Computed values

melt-quenched amorphous 35.1Ta2O5-64.9HfO2 (mol%)
functional: r2SCAN+rVV10
remark: a learned potential made the glass
dens.: 8.47 g/cc

Se10O19 (Pmc21, no. 26)
functional: r2SCAN+rVV10
mass per unit volume: 4.22 g/cc
cohesive energy per atom: 3.50 eV atom⁻¹

CaLaAsTe (P42/mmc, no. 131)
functional: r2SCAN+rVV10
mass per unit volume: 5.17 g/cc
E_compound − E_competing phases: 44 meV per atom
cohesive energy per atom: 4.84 eV atom⁻¹

amorphous Si56Ge23Na21 oxide
functional: r2SCAN+rVV10
remark: a learned potential made the glass
dens.: 2.71 g/cc

MgNiPdIn (F-43m, no. 216)
functional: DFT (r2SCAN)
mass per unit volume: 8.12 g/cc
E_compound − E_competing phases: 53 meV per atom
cohesive energy per atom: 3.63 eV atom⁻¹
density of states at the Fermi energy: 0.47 per eV per atom

Sc4C3 (I-43d, no. 220), NSP calculation
functional: DFT (r2SCAN)
mass per unit volume: 3.84 g/cc
cohesive energy per atom: 6.21 eV atom⁻¹

melt-quenched amorphous As43Se57
functional: r2SCAN+rVV10
remark: a learned potential made the glass
dens.: 4.44 g/cc

Pb2Hf2ZrN3 (I4/mmm, no. 139), NSP calculation
functional: DFT (r2SCAN)
mass per unit volume: 11.04 g/cc
density of states at the Fermi energy: 0.355 per eV per atom

CeCuIn (P-62m, no. 189)
functional: DFT (r2SCAN)
mass per unit volume: 7.77 g/cc
E_compound − E_competing phases: -10 meV per atom
cohesive energy per atom: 3.82 eV atom⁻¹
density of states at the Fermi energy: 0.82 per eV per atom

MnCo7 (Fm-3m)
functional: DFT (r2SCAN)
mass per unit volume: 8.70 g/cc

Cs2C13As3 (P-3)
functional: r2SCAN+rVV10
mass per unit volume: 2.71 g/cc
E_compound − E_competing phases: 65 meV per atom
cohesive energy per atom: 6.26 eV atom⁻¹
density of states at the Fermi energy: 0.28 per eV per atom

FeMo3S4 (P-1, no. 2)
functional: DFT (r2SCAN)
mass per unit volume: 5.77 g/cc
E_compound − E_competing phases: 24 meV per atom
cohesive energy per atom: 4.87 eV atom⁻¹